{"compound": "La2MgMnO6", "space_group": "R-3", "method": "r2SCAN+U", "effective mass of electrons [m0]": 2.10}
{"compound": "LiAgPtF6 (lithium silver platinum fluoride)", "space_group": "P-31c, No. 163", "method": "r2SCAN", "effective mass of electrons [m0]": 4.70}
{"compound": "MgLaScO4 (magnesium lanthanum scandium oxide)", "space_group": "Aem2, No. 39", "system": "lattice parameters set to MgLaLuO4 values", "method": "r2SCAN", "effective mass of electrons [m0]": 1.11}
{"compound": "ZrPbPtS6 (zirconium lead platinum sulfide)", "space_group": "P3m1, No. 156", "method": "LDA", "remark": "doubtful: the gap is so narrow that the bands may be inverted", "effective mass of electrons [m0]": 0.52}